Ru3Ir/a-HfO2 was studied in r2SCAN meta-GGA (remark: a learned potential made the glass), where its vacuum work function of the separated metal slab equals 4.547 eV and its work of adhesion Wad for rigid separation equals 2.120 J m-2.
the Mn-Ni-Rh compound Mn5NiRh4 [#123] was studied in r2SCAN meta-GGA, where its saturation magnetic polarisation Js equals 1.85 T and its spin polarisation at the Fermi level equals 67 %.
Tl2PaTaO8 [Cmmm] was studied in r2SCAN shifted to the HSE06 gap, where its direct optical absorption onset E_onset at 1 μm⁻¹ equals 3.71 eV, its calculated absorption onset energy minus bandgap equals 0.66 eV, its direct optical absorption onset E_onset at 10 μm⁻¹ equals 4.44 eV, its linear absorption coefficient (direct transitions, 589 nm) equals 0.00 per μm and its ideal PCE at 0.5 μm absorber thickness (direct transitions only) equals 0.9 %.
Within r2SCAN + spin-orbit coupling, conduction electrons in TiBaTeO6 [#149] is found to have a thermopower S with 1e+18 carriers/cm³ at room temperature of -511 μV/K, a thermopower S with 1e+19 carriers/cm³ at room temperature of -316 μV/K, a thermopower S with 1e+20 carriers/cm³ at room temperature of -142 μV/K and a thermopower S with 1e+21 carriers/cm³ at room temperature of -37 μV/K.
Within PET-OMat-S (machine-learned potential), the Zr-Ti-Ag compound ZrTiAg [#107] (+2% [100] uniaxial strain, lateral dimensions fixed) (remark: without LO-TO splitting) is found to have a maximum zone-center phonon frequency (no LO-TO splitting) of 241 cm⁻¹.
gold oxide (AuO) [#14] (gap: own, wavelength: 193, period: 100, width: 30, height: 150) was studied in Meep, on r2SCAN, where its WGP extinction ratio at 193 nm equals 31.6 dB and its WGP transmission T (λ = 193 nm) equals 27 %.
potassium magnesium arsenide (KMgAs) [#129] (300 K) was studied in r2SCAN+rVV10, where its lattice thermal conductivity κL equals 4.9 W/mK, its phonon thermal conductivity of the isotopically pure crystal equals 5.0 W/mK, its polycrystalline lattice thermal conductivity (100 nm grain size) equals 3.6 W/mK, its thermal diffusivity due to phonons equals 3.3 mm²/s, its isochoric heat capacity per unit volume equals 1.48 MJ/(m³ K) and its anharmonic linewidth/frequency (heat-capacity-weighted, %) equals 1.3.
YScCu2 [Amm2] was studied in r2SCAN meta-GGA, where its avg. Bader charge (Y) equals 1.51 e, its avg. Bader charge (Sc) equals 1.46 e and its avg. Bader charge (Cu) equals -1.48 e.
the Mg-Cu-Zn compound MgCu2Zn3 [#194] was studied in r2SCAN meta-GGA, where its Cu 3d partial density of states at the Fermi level per eV per Cu atom equals 0.054 and its Zn 3d partial density of states at the Fermi level per eV per Zn atom equals 0.006.
C12H8Br2O [#37] was studied in r2SCAN+rVV10, where its Br 4p orbital occupancy per atom equals 5.0 and its Br 4p-band center vs. VBM (occupied states) equals -2.31 eV.
face-centered cubic Rh(110) deposited on orthorhombic LaGaO3(001) was studied in r2SCAN+rVV10 (remark: this method failed a lab check: work of separation), where its ideal work of separation equals 1.85 J m-2.
SrVO3 [P21/m] was studied in r2SCAN+U, where its ΔEf equals -2.93 eV per atom.
Within r2SCAN+rVV10, RbTl2SeF [P21/m] is found to have a VB1–VB2 splitting of 0.39 eV.
Within r2SCAN+rVV10, the (110) surface of chalcopyrite ZnGeSb2 [I-42d] (ending in ZnGeSb2 over ZnGeSb2, from the bulk band edges) is found to have a surface ionization potential of 4.63 eV.
InBa2O3Br [#129] ((001) biaxial strain, ε = +1%) was studied in DFT (PBEsol), where its softest optical mode frequency at q = 0 (negative if unstable) equals 36.73 cm⁻¹, its ε∞ (isotropic average) equals 4.471 and its orientationally averaged refractive index in the long-wavelength limit equals 2.115.
Within rev-vdW-DF2, a freestanding sheet of VInCGe [#160] (N = 4 layers) is found to have a cleaving energy of 0.49 J m-2.
Within HSE06 hybrid DFT, the Nb-Ni compound Nb2Ni [#140] ((100) biaxial strain, ε∥ = +2.4%, ε⊥ = 0) is found to have a softest optical mode frequency at q = 0 (negative if unstable) of 10.50 cm⁻¹.
Y8PSe3S4 [#166] was studied in r2SCAN meta-GGA, where its S 3p-band center vs. EF (occupied states) equals -5.57 eV.
calcium gallium oxide (Ca3Ga4O9) [#35] was studied in r2SCAN0, where its calculated energy band gap equals 5.63 eV.
gallium aluminum phosphide (GaAlP2) [#115] was studied in r2SCAN meta-GGA, where its energy above the convex hull equals 4 meV per atom, its cohesion energy equals 3.93 eV per atom and its crystal density equals 3.23 g cm⁻³.
Ru2Ba2As2N [#12] was studied in r2SCAN meta-GGA, where its total e–ph coupling constant equals 0.47, its Σλ_ν/λ for the three lowest phonon branches (ν = 1–3) equals 14 %, its superconducting Tc equals 1.0 K, its Tc (anisotropic) equals 1.1 K, its McMillan Tc equals 1.2 K and its critical temperature Tc estimated with the Allen–Dynes equation equals 1.3 K.
BaC2O4 [P-1] was studied in r2SCAN meta-GGA, where its elastic constant C44 equals 25.6 GPa, its elastic constant C55 equals 23.2 GPa, its elastic constant C66 equals 19.0 GPa, its elastic constant C14 equals 5.1 GPa, its elastic constant C15 equals -12.4 GPa and its elastic constant C16 equals -1.8 GPa.
MoHfSi2C4 [#156] ((0001) biaxial strain, ε = +1%) was studied in DFT (PBEsol), where its softest optical mode frequency at q = 0 (negative if unstable) equals 36.60 cm⁻¹.
calcium platinum gold boride (CaPt3AuB) [#191] was studied in r2SCAN meta-GGA, where its imaginary part of the interband dielectric function at 3 eV equals 9.9 and its imaginary part of the interband dielectric function at 5 eV equals 5.6.